Calculated properties

PET-OMAD-S (machine-learned potential) run on BaSr3O4 (Pm-3m) finished: V/N = 18.0 Å³/atom
HSEsol run on ordered MgTe0.75S0.25 (I-42m) finished: V/N = 30.0 Å³/atom